First-principles data

tetragonal LuZnGa<sub>3</sub> (I4mm), using the LaZnGa<sub>3</sub> cell parameters by HSE06 => computed E<sub>g</sub> 0.00 eV
orthorhombic Hf<sub>3</sub>TaC<sub>4</sub> (Pmmm) by HSE06 => computed E<sub>g</sub> 0.00 eV